Computed values

formula  symmetry  method  result
orthorhombic Co4 Ge1 Si1  Pmc21, #26  SevenNet-l3i5 (machine-learned potential)  unit-cell volume 133.5 Å³; number of formula units Z 2
tetragonal Co1 Ni2 Ta1  I-4m2, #119  EAM (force field)  unit-cell volume (Z = 2) 96.16 Å³
alpha-ZnAl2S4  -  PW91  unit cell volume (56 atoms) 1025 Å³
trigonal Cd2 Hg1 Se1 Te2  P3m1, #156  PET-OMat-S+D3(BJ) (machine-learned potential)  volume of the conventional unit cell 197.5 Å³; number of formula units Z 1
In3Ga5Sb8  P3m1  GGA-PBEsol  unit-cell volume 492.8 Å³; number of formula units Z 1
monoclinic Ir3 Rh5 Sn4  Pm, #6  HSE06 hybrid DFT  conventional cell volume (Z = 1) 187.7 Å³
trigonal ordered SnS1.5Se0.5  P3m1, #156  SevenNet-l3i5+D3(BJ) (machine-learned potential)  unit cell volume 143.1 Å³; number of atoms in the cell 6
Fe3CoPt3Ni5  Pmmm  EAM (force field)  unit-cell volume 141.8 Å³; number of atoms in the cell 12
hexagonal Al3 Au1 Si2 Zr3  P-62m, #189  optB86b-vdW  unit cell volume 156.0 Å³; number of formula units Z 1
LaCaSi4  I-4m2  GGA-PBEsol  unit cell volume (Z = 2) 248.9 Å³
cubic In2 Pd1  Fm-3m, #225  PET-OMAD-S (machine-learned potential)  conventional cell volume (12 atoms) 257.2 Å³; volume per atom 21.43 Å³
ScSBr  Pmmn  r2SCAN+rVV10  cell volume V 151.9 Å³; number of atoms in the cell 6